PtB [R-3m, rhombohedral] by DFT (r2SCAN) -> interband ε_2 at 3 eV 11, interband ε_2 at 5 eV 12
MnAg2Zn4 [Cmmm, orthorhombic] by DFT (r2SCAN) -> interband ε_2 at 3 eV 10, interband ε_2 at 5 eV 3.8
Ta3AsS3 [P63/m, hexagonal] by DFT (r2SCAN) -> interband ε_2 at 3 eV 9.2, interband ε_2 at 5 eV 8.7
Ca6Au5Ge [Cmmm, orthorhombic] by DFT (r2SCAN) -> interband ε_2 at 0.5 eV 36, interband ε_2 at 0.75 eV 68, interband ε_2 at 1 eV 47, interband ε_2 at 1.25 eV 29, interband ε_2 at 1.5 eV 12, interband ε_2 at 2 eV 6.0
VCoRhGa [F-43m] by DFT (r2SCAN) -> interband ε_2 at 3 eV 28, interband ε_2 at 5 eV 10
ScTaCr4 [F-43m, cubic] by DFT (r2SCAN) -> interband ε_2 at 3 eV 18, interband ε_2 at 5 eV 9.2
CoPtO2 [R-3m] by r2SCAN+U -> interband ε_2 at 3 eV 14, interband ε_2 at 5 eV 3.7
BaCa2LaAu [P4/mmm] by DFT (r2SCAN) -> interband ε_2 at 3 eV 4.2, interband ε_2 at 5 eV 2.9